Cd2SnSiAs4 [No. 82] was studied in r2SCAN with spin-orbit coupling, where its r2SCAN spin splitting at the conduction band minimum equals 0.000 meV, its fraction of the valence-band-edge spin texture along a single axis (r2SCAN) equals 50 %, its valence-band-edge spin splitting calculated with r²SCAN equals 2 meV, its spin-orbit split-off energy ΔSO (r2SCAN) equals 0.302 eV and its Rashba coupling strength αR at the bottom of the conduction band in r2SCAN equals 0.03 eV Å.